1. La1 O1 P1 Zn1 (No. 129), lithium replacing zinc (Li_Zn): DD-RSH-CAM transition level above valence band (0/-1) 0.02 eV, transition level below conduction band (0/-1) 1.72 eV
2. C2H8I3N (Pccn): r2SCAN+rVV10 calculated least direct gap with spin-orbit coupling 1.96 eV
3. Ni8 P1 Sr2 (No. 38): r2SCAN meta-GGA states at the Fermi level 0.65 per eV per atom
4. Ge2 Mo1 Si2 W1 (No. 12): r2SCAN meta-GGA electron-phonon coupling constant λ 0.094, electrons' mean free path at 300 K 31.98 nm
5. Nb1 Rb2 Se3 (No. 2): r2SCAN+rVV10 field gradient Vzz (Nb) -9.22 ×10²¹ V/m², field gradient's asymmetry (Nb) 0.74, quadrupole coupling size (Nb) 71.4 MHz, highest NQR line (Nb) 11.3 MHz
6. Am3 Cr1 N5 (No. 140): r2SCAN meta-GGA sizes of spin moments (with spin-orbit coupling, Cr) 0.53 μB, net spin moment (with spin-orbit coupling) 17.51 μB per formula unit
7. Ca1 In4 S8 Sn1 (No. 160): r2SCAN+rVV10 resistivity times mean free path along worst axis 91.8 ×10⁻¹⁶ Ω m²
8. C1 F2 Ho2 (No. 164): r2SCAN meta-GGA electron Frohlich coupling 1.50, electron polaron binding 91 meV, electron polaron mass 0.72 m_e, mean longitudinal polar phonon 60 meV
9. C2/m Ni3Sn4(100) on P63mc BeO(10-10): r2SCAN+rVV10 (remark: this method failed a lab check: work of separation) work of separation 0.66 J/m²
10. Fe1 Ni4 Zn1 (No. 12): r2SCAN meta-GGA site moments (Fe) 3.05 μB
11. Al3 In1 N4 (No. 38), -1.5% biaxial strain in the (001) plane: r2SCAN meta-GGA (remark: without LO-TO splitting) highest zone-center phonon frequency 773 cm-1
12. Co4 Fe1 Ga3 (No. 47): MS-B86bl (remark: doubtful) net magnetic moment 0.70 μB/atom
13. Se1 Te1 Zn2 (No. 156): r2SCAN+rVV10 isochoric specific heat at 298 K 0.283 J/(g K)
14. Al4 Ge2 Pd1 Y1 (No. 166): r2SCAN meta-GGA highest phonon energy 45 meV
15. C12H4N2S2 (No. 2): r2SCAN+rVV10 electrons per atom (filled shells, S 3p) 3.6, band centre from the valence band top (filled shells, S 3p) -4.47 eV
16. LaMg4Ga2 (P42/mnm): r2SCAN meta-GGA interband ε2 (3 eV) 11, interband ε2 (5 eV) 4.2
17. Sb1 Se2 (No. 12), +1% biaxial strain in the (001) plane: PET-OMAD-S+D3(BJ) (machine-learned potential) energy relative to the unstrained cell 1.407 meV/atom, mean in-plane stress, positive in tension 0.934 GPa
18. Mg3Al2Si3O12 (Ia-3d): r2SCAN meta-GGA rms displacement along one axis at 0 K (Mg) 0.059 Å, rms displacement along one axis at 0 K (Al) 0.042 Å, rms displacement along one axis at 0 K (Si) 0.038 Å, rms displacement along one axis at 0 K (O) 0.052 Å
19. 4H-SiC(000-1)/VP interface: r2SCAN with HSE06 band edges (remark: this method failed its lab check) electron barrier 0.98 eV, hole barrier 2.16 eV
20. ferroelectric orthorhombic HfO2, lanthanum–fluorine defect pair (La_Hf–F_O): HSE06 hybrid DFT binding energy (positive if they attract) (Fermi level at mid-gap) 0.37 eV, binding energy (positive if they attract) (between neutral defects) 5.27 eV
21. CsCl-type GdZn: r2SCAN meta-GGA plasma frequency 4.43 eV, rms Fermi velocity 5.34 ×10⁵ m/s, resistivity times mean free path 14.5 ×10⁻¹⁶ Ω m², spin polarisation of current -41 %
22. Hf4AlPC2 (P-6m2), on the lattice of Hf4InPC2: HSE06 hybrid DFT lowest optical phonon at the zone centre (negative if imaginary) 66.76 cm⁻¹
23. La6InGa5 (Immm): r2SCAN meta-GGA formation energy -0.62 eV/atom
24. Co2 Ge3 Sm3 (No. 63): r2SCAN meta-GGA (remark: 4f moments left out) net magnetic moment 0.00 μB/atom
25. Cl6 K1 Na1 Nb1 (No. 163): r2SCAN+rVV10 energy above hull 39 meV/atom, cohesive energy 3.73 eV/atom, density 2.38 g/cm³
26. Ga2 Pt4 Zn5 (No. 10): r2SCAN meta-GGA states at the Fermi level per eV per atom of its element (Pt 5d) 0.19, states at the Fermi level per eV per atom of its element (Zn 3d) 0.007, states at the Fermi level per eV per atom of its element (Ga 4s) 0.044, states at the Fermi level per eV per atom of its element (Ga 4p) 0.30
27. Hg3 S2 Se1 (No. 5): rVV10 volume 25.9 Å³/atom
28. K1 Se4 Sn1 Y1 (No. 4), 119Sn Mössbauer parameters: r2SCAN+rVV10 isomer shift against CaSnO3 or SnO2 (Sn) 1.49 mm/s, quadrupole splitting (Sn) -0.56 mm/s, field gradient Vzz (Sn) 6.16 ×10²¹ V/m², field gradient's asymmetry (Sn) 0.77
29. Hf1 Se6 Si1 Zr1 (No. 156): PET-OMat-S (machine-learned potential) volume 21.6 Å³/atom
30. Bi3 O32 V16 (No. 1): r2SCAN+U elastic constant (C11) 263 GPa, elastic constant (C12) 111 GPa, elastic constant (C13) 110 GPa, elastic constant (C22) 220 GPa, elastic constant (C23) 90.2 GPa, elastic constant (C33) 268 GPa
31. ScMgNiRu (F-43m): r2SCAN meta-GGA permittivity at 633 nm (ε1) -6.7, permittivity at 633 nm (ε2) 14
32. Al2 Be15 Zr2 (No. 166): r2SCAN meta-GGA shear modulus 130 GPa, Young's modulus 290 GPa